Computed values

WGeAs (C2/m) was studied in DFT (r2SCAN), where its G equals 113 GPa, its E-modulus equals 275 GPa, its Poisson's ratio equals 0.22, its volumetric mass density equals 10.9 g/cc, its bulk modulus equals 162 GPa and its universal anisotropy factor AU equals 0.45.
W3B2(221) (P4/mbm) was studied in DFT (r2SCAN), where its surface energy σ equals 3.07 J/m2.
The titanium interstitial in sinoite (disilicon dinitride oxide) was studied in hybrid DFT (HSE06), where its zero-phonon line for hole capture in charge state +1 equals 3.72 eV, its E_rel (h⁺ capture at q = +1) equals 0.80 eV, its mean phonon energy Eph for capture of a hole by the +1 charge state equals 81 meV, its lower bound on the Huang–Rhys factor S for hole capture in charge state +1 equals 9.9, its classical activation barrier to radiationless hole capture at a centre of charge +1 equals 2.65 eV and its emission peak energy for radiative hole capture in charge state +1 equals 2.92 eV.
Within DFT (r2SCAN), V12RhSn3 (Pmmm) is found to have a DOS at EF of 0.90 per eV per atom.
A two-dimensional (2D) nanosheet of β-copper iodide (P-3m1) (layer count 3) was studied in PET-OMat-S+D3(BJ) (machine-learned potential), where its cleavage energy Ecl equals 0.39 J/m2.
Zr4CuP (P4/mcc) was studied in DFT (r2SCAN), where its superconducting gap Δ equals 0.10 meV, its London length λL equals 78 nm, its coherence length ξ equals 430 nm, its electronic specific heat coefficient γ including electron-phonon enhancement equals 14 mJ/(K² mol of formula units), its sum of the spin-up and spin-down DOS at the Fermi energy equals 0.68 per eV per atom and its unscreened plasma frequency equals 3.1 eV.
Within r2SCAN+rVV10, CuAu(101) on CaMoO4(112) (scheelite structure) (remark: this method failed a lab check: a work of adhesion's change between two substrates) is found to have an ideal work of separation (W_sep) of 0.58 J/m2, an interfacial work of adhesion (bounded above by 2γ of the metal) of 0.58 J/m2 and a contact angle (CA) of 126 deg.
SrS3O10 (P21/c) was studied in r2SCAN+SOC, where its valence-band spin-splitting energy equals 0.00 meV, its valence-band linear Rashba/Dresselhaus spin-splitting coefficient equals 0.00 eV Å, its spin-orbit-induced spin splitting in the conduction band equals 0.00 meV and its conduction-band spin-splitting coefficient α equals 0.00 eV Å.